First-principles data

Sr4Co9In13 [P-6m2] by DFT (PBE) (remark: another spin order may be lower) -> net magnetic moment 2.00 μB per formula unit
Al₅O₆ [P2₁/m] by r2SCAN meta-GGA -> total spin moment 0.00 μB/formula unit
CrVO₃ [R3c] by DFT (PBEsol) (remark: other calculations of this phase find no net moment) -> magnetic moment per formula unit 1.0 μB
BaRhF6 [R-3] by r2SCAN meta-GGA -> net moment 1.00 μB/formula unit
TiRh [P4/mmm] by B3LYP (remark: in its own antiferromagnetic order) -> magnetic moment per formula unit 0.00 μB
Cu3WO5 [Cm] by r2SCAN+U (remark: the magnetic order is undecided) -> total magnetic moment per formula unit 0.48 μB
Au2Mn2AsSb [P4mm] by DFT (PBE) -> magnetic moment 0.32 μB/formula unit
cupric nitrate [Pbca] by r2SCAN+U+rVV10 (remark: the magnetic order is undecided) -> magnetic moment 0.00 μB/formula unit
MnBiTe₃ [C2/m] by HSE06 hybrid DFT -> magnetic moment 0.00 μB per formula unit
K₃YIr₆O₁₉ [R3] by r2SCAN meta-GGA -> magnetic moment 0.00 μB/formula unit
Ba₂MoO₅ [Pna2₁] by r2SCAN meta-GGA -> total magnetic moment per formula unit 0.00 μ_B
Eu₂PdIn₈ [P4/mmm] by PBE+U -> magnetic moment 0.00 μB per formula unit
Sr₂₃CoNb₄O₃₂ [Cm] by r2SCAN meta-GGA (remark: the magnetic order is undecided) -> total magnetic moment per formula unit 0.00 μB
CrMnCoSi [F-43m] by r2SCAN meta-GGA -> net magnetic moment 2.0 μB/formula unit
CoCu [Pmmn] by revPBE (remark: another spin order may be lower) -> magnetic moment per formula unit 1.54 μB
rubidium tantalate [R3m] by r2SCANh -> magnetic moment 0.00 μB per formula unit